DFT results

Zr6Mn8Ni8Ge7 (Fm-3m) was studied in PBE, where its cell volume equals 1609 Å³ and its number of atoms in the cell equals 116. Sr2ScSbO6 (C2/m) was studied in PBE0-1/3, where its cell volume equals 256.8 Å³ and its number of formula units Z equals 2. lithium nitrate (R-3c) was studied in MACE-MPA-0 (machine-learned potential), where its cell volume (hexagonal axes, Z = 6) equals 310.4 Å³. PtGe (P63/mmc) was studied in MACE-MPA-0 (machine-learned potential), where its cell volume equals 70.09 Å³ and its number of formula units Z equals 2. Within r2SCAN+rVV10, Ni2In2Sb (P-3m1) is found to have a cell volume of 88.93 Å³ and a number of formula units Z of 1. Within PET-MAD-S 1.6+D3(BJ) (machine-learned potential), KInP (P-1) is found to have a cell volume (Z = 2) of 170.7 Å³. InTe2 (P-3m1) was studied in rVV10, where its cell volume equals 95.84 Å³ and its number of formula units Z equals 1. Within r2SCAN, Ca2ZrSi4O12 (P2_1/m) is found to have a cell volume of 511.9 Å³ and a number of formula units Z of 2.